Computed values

| compound | space group | theory | remark | result |
|---|---|---|---|---|
| Ba3Fe2Sc2As2O5 | I4/mmm | DFT-r2SCAN | - | conventional cell volume (Z = 2) 492.2 Å³; volume per atom 17.58 Å³ |
| Y6WO12 | R-3 | DFT-r2SCAN | - | conventional cell volume (hexagonal axes, Z = 3) 769.5 Å³ |
| MgMnNi4Au2N2 | I4/mmm | HSE12s | not the ground state; doubtful | conventional cell volume (20 atoms) 247.0 Å³; volume per atom 12.35 Å³ |
| InGa2N2Sb | P3m1 | DFT-PBEsol | - | conventional cell volume 100.5 Å³; number of formula units Z 1 |